First-principles data

(110)-oriented Ra3SbO surface (Pm-3m, No. 221) by r²SCAN+rVV10 -> surface energy 0.33 J/m2